Simulation summary

Sr2ThO4 (space group Pbam, no. 55)
functional: DFT (r2SCAN)
bulk modulus: 100 GPa

TiTa4N5 (space group R-3m, no. 166)
functional: DFT (r2SCAN)
bulk modulus: 343 GPa

Ag2CdSnTe3S (space group Cm)
functional: r2SCAN+rVV10
bulk modulus: 46 GPa

ordered Cd0.2Zn0.8Se0.8S0.2 (space group R3m, no. 160)
functional: r2SCAN+rVV10
bulk modulus: 67 GPa

V3GaC2 (space group P63/mmc, no. 194)
functional: DFT (r2SCAN)
bulk modulus: 215 GPa

Nb3Mn7FeIn (space group P3m1, no. 156)
functional: DFT (r2SCAN)
bulk modulus: 99 GPa

TiIrZn (space group Pnma, no. 62)
functional: DFT (r2SCAN)
bulk modulus: 175 GPa

Co2PtAl4 (space group R-3m)
functional: MACE-MPA-0 (machine-learned potential)
bulk modulus: 166 GPa

AgScSiSe4 (space group I-4, no. 82)
functional: DFT-PBEsol
bulk modulus: 33 GPa

NbVCo2 (space group P4/mmm, no. 123)
functional: DFT-PBEsol
bulk modulus: 228 GPa

ordered Al0.8Ga0.2N (space group I-4, no. 82)
functional: DFT-PBEsol
bulk modulus: 199 GPa

Li2Ga2GeS6 (space group Fdd2, no. 43)
functional: DFT (r2SCAN)
bulk modulus: 34 GPa

ordered Hf1.5Zr0.5InC (space group P3m1, no. 156)
functional: DFT (r2SCAN)
bulk modulus: 136 GPa

ZrIrCuAl (space group F-43m, no. 216)
functional: PET-OMat-S (machine-learned potential)
bulk modulus: 159 GPa

Sn4C3Ge (space group I-42m, no. 121)
functional: DFT-PBEsol
bulk modulus: 103 GPa

VPd6Zn (space group P4/mmm, no. 123)
functional: DFT (r2SCAN)
bulk modulus: 179 GPa

CsCd4P3 (space group P4/mmm, no. 123)
functional: PET-OMat-S (machine-learned potential)
bulk modulus: 27 GPa

rock-salt SnP (space group Fm-3m)
functional: DFT-PBEsol
bulk modulus: 84 GPa

Gd8RhTa7O32 (space group C2, no. 5)
functional: DFT (r2SCAN)
bulk modulus: 158 GPa

Mn5Ga3 (space group Cmmm)
functional: DFT (r2SCAN)
bulk modulus: 78 GPa

La2TaN3O (space group Immm, no. 71)
functional: MACE-MPA-0 (machine-learned potential)
bulk modulus: 176 GPa

AlGeTe3 (space group C2/m)
functional: rVV10
bulk modulus: 28 GPa

ordered Mg0.25Cd0.25Zn0.5S (space group I-42m, no. 121)
functional: DFT (r2SCAN)
bulk modulus: 68 GPa

Hf2Mn (space group Fd-3m, no. 227)
functional: DFT (r2SCAN)
bulk modulus: 99 GPa